Crystal; Space group; Functional; Result
BiSnSe; R3m; r2SCAN+rVV10; average volume per atom 31.1 Å³ per atom
CdZn2O3; Cc; DFT-r2SCAN; "ρ 6.15 g cm⁻³; energy relative to competing phases 47 meV per atom; energy of cohesion 3.55 eV per atom"
BiCdSe2I; C2/m; r2SCAN+rVV10; "modulus of elasticity in shear 18.2 GPa; elastic modulus 46.9 GPa; Poisson's ratio 0.29; ρ 6.91 g cm⁻³; bulk modulus (K) 36.4 GPa; AU 0.48"
Li4MnOF5; C2/m; r2SCAN+U; theoretical smallest direct band-gap energy Eg,dir 2.42 eV